HSE06+D3 run on Cl1 Sc1 Se1 (Pmmn, no. 59) finished: calculated band gap = 2.37 eV